Simulation summary

Crystal  Symmetry  Theory  Remark  Total magnetic moment per atom [μB/atom]
K2TlUBr8  P2/m, #10  r²SCAN+U  -  0.0
Mg3PN  Pm-3m  r²SCAN+rVV10  -  0.0
Ni2Pd4Cu3  C2/m, #12  r²SCAN  -  0.3
Au2VSb  I4/mmm  r²SCAN+rVV10  -  0.0
Ni2InAlO5  P21, #4  HSE  the magnetic order is undecided  0.1
CdIr2O6  P-31m  r²SCAN  the magnetic order is undecided  0.0
Pt4Si  P4/mmm  r²SCAN  -  0.0
Ni3GaP3  Pmn21, #31  r²SCAN+rVV10  -  0.0
NiFeAl2S5  Cm, #8  r²SCAN+rVV10  the magnetic order is undecided  0.1
Pb2(BF4)F3  P-1, #2  r²SCAN+rVV10  -  0.0
K2RuF6  P-3m1, #164  r²SCAN  -  0.2
Mn3IrTe8  R-3m, #166  r²SCAN+rVV10  -  0.7